Simulation summary

Calculations on tetragonal Ag$_2$BeSnSe$_4$ (space group No. 121) with r2SCAN+rVV10 yield a total magnetic moment of 0.00 μB per formula unit. With DFT-PBEsol, we obtain for trigonal Co$_3$NiAl$_4$ (space group No. 156) (remark: another spin order may be lower) a magnetic moment of 3.89 μB/formula unit. Calculations on hexagonal Nd$_3$Ni$_{13}$B$_2$ (space group No. 191) with HSE06+D3 (remark: in its own antiferromagnetic order; 4f moments left out) yield a magnetic moment per formula unit of 0.00 μB. Calculations on Ba2Lu2Be2O7 (space group R-3m) with DFT-PBE yield a total spin moment per formula unit of 0.00 μB.